DFT results

r2SCAN+rVV10 and r2SCAN run on Na2ZnSn2S6 [Fdd2] finished: elastic constant (C11) = 59.7 GPa, elastic constant (C12) = 16.8 GPa, elastic constant (C13) = 23.4 GPa, elastic constant (C22) = 47.7 GPa, elastic constant (C23) = 16.4 GPa, elastic constant (C33) = 38.8 GPa
r2SCAN run on La(SH)2Br [P21/m] finished: elastic constant (C11) = 40.1 GPa, elastic constant (C12) = 28.7 GPa, elastic constant (C13) = 13.8 GPa, elastic constant (C22) = 61.7 GPa, elastic constant (C23) = 28.8 GPa, elastic constant (C33) = 48.0 GPa